C8H4N2 [P21/c, monoclinic], at p = 1.5 GPa by G0W0+BSE => binding energy of the lowest direct exciton 0.943 eV, energy of the lowest bright exciton 4.486 eV, refractive index at 589 nm with excitons 1.848